DFT results

| Formula | Symmetry | Method | Result |
|---|---|---|---|
| Ta2GeTe | P-6m2 | r²SCAN+rVV10 | cell volume V (4 atoms) 76.68 Å³; volume per atom 19.17 Å³ |
| intermetallic FeNiPdPt | I-4m2 | r²SCAN | cell volume V (8 atoms) 107.2 Å³ |
| Al2RuVO6 (aluminum ruthenium vanadium oxide) | P1 | r²SCAN+U | cell volume V 742.4 Å³; number of atoms in the cell 80 |
| LuNiC2 (lutetium nickel carbide) | Cm | r²SCAN | cell volume V 182.6 Å³; number of atoms in the cell 16 |
| YPt3Sb (yttrium platinum antimonide) | I4mm | r²SCAN | cell volume V 201.8 Å³; number of formula units Z 2 |
| MgAlNO | Pmc21 | GGA-PBEsol | cell volume V 89.28 Å³; number of atoms in the cell 8 |
| Cr2GeO5 | Cmc21 | PBE+U | cell volume V (Z = 4) 402.6 Å³ |
| BeGeF4 | P-1 | r²SCAN+rVV10 | cell volume V 153.6 Å³; number of formula units Z 2 |
| CrMn2As3 (chromium manganese arsenide) | Pm | GGA-PBE | cell volume V 350.4 Å³; number of atoms in the cell 24; volume per atom 14.60 Å³ |
| MgAu3 | Pm-3m | LDA | cell volume V (4 atoms) 66.10 Å³ |
| paraelectric LN | - | GGA-PBE | cell volume V (hexagonal axes) 330.4 Å³; number of atoms in the cell 30; volume per atom 11.01 Å³ |
| ScAg2Al | Fm-3m | r²SCAN | cell volume V (Z = 4) 282.2 Å³; volume per atom 17.64 Å³ |
| intermetallic NaNi4Cd8 | I4/mmm | r²SCAN | cell volume V (Z = 2) 461.8 Å³ |
| CsHgFeF6 (cesium mercury iron fluoride) | Imma | PBE+U | cell volume V (Z = 4) 662.4 Å³; volume per atom 18.40 Å³ |
| In2ZrC | P63/mmc | HSE | cell volume V (8 atoms) 150.8 Å³ |
| Rb4OICl | Cmcm | r²SCAN+rVV10 | cell volume V (28 atoms) 1016 Å³ |